Simulation summary

| crystal | space group | method | remark | heat of formation [eV atom⁻¹] |
|---|---|---|---|---|
| ordered Ba$_{0.5}$Ca$_{0.5}$Zn$_{0.5}$Mg$_{0.5}$ | F$\bar{4}$3m | HSE06 | doubtful: it includes the strain energy of another functional's geometry | -0.1 |
| ordered W$_{0.5}$Mo$_{0.5}$Fe | R3m | PBEsol | - | 0.0 |